{"formula": "Sr2AcNpN4", "sg": "P2/m", "xc": "DFT (r2SCAN)", "conventional cell volume (8 atoms) [Å³]": 145.0}
{"formula": "Ti2CN", "sg": "R-3m", "xc": "PET-OMat-S (machine-learned potential)", "volume of the conventional unit cell (hexagonal axes, 12 atoms) [Å³]": 118.9}
{"formula": "monoclinic cadmium tin oxide CdSn5O6", "sg": "Pm", "xc": "rev-vdW-DF2", "volume of the conventional unit cell (12 atoms) [Å³]": 213.2}
{"formula": "Sr4Bi2O", "sg": "I4/mmm", "xc": "AM05", "unit-cell volume (Z = 2) [Å³]": 437.1, "volume per atom [Å³]": 31.22}
{"formula": "YRu", "sg": "P63/mmc", "xc": "WC", "cell volume (Z = 2) [Å³]": 89.84, "volume per atom [Å³]": 22.46}
{"formula": "orthorhombic ErNiCu intermetallic", "sg": "Imma", "xc": "DFT (r2SCAN)", "volume of the conventional unit cell (12 atoms) [Å³]": 184.4}
{"formula": "hexagonal LiBaPd intermetallic", "sg": "P63/mmc", "xc": "DFT (r2SCAN)", "unit cell volume [Å³]": 161.2, "number of atoms in the cell": 6, "volume per atom [Å³]": 26.87}
{"formula": "orthorhombic hafnium titanium oxide HfTi3O8", "sg": "C222", "xc": "MACE-MPA-0 (machine-learned potential)", "conventional cell volume [Å³]": 297.5, "number of formula units Z": 2}
{"formula": "Mg2Si5N8", "sg": "Cc", "xc": "DFT (r2SCAN)", "conventional cell volume [Å³]": 673.2, "number of formula units Z": 4, "volume per atom [Å³]": 11.22}
{"formula": "monoclinic calcium europium iodide Ca2EuI6", "sg": "C2/m", "xc": "r2SCAN+rVV10", "conventional cell volume [Å³]": 748.3, "number of formula units Z": 2}
{"formula": "trigonal Gd4C2OF2", "sg": "P-3m1", "xc": "r2SCAN+rVV10", "volume of the unit cell (9 atoms) [Å³]": 144.1}
{"formula": "CaMn5S6", "sg": "C2/m", "xc": "DFT-PBE", "remark": "not the ground state", "cell volume [Å³]": 434.8, "number of formula units Z": 2}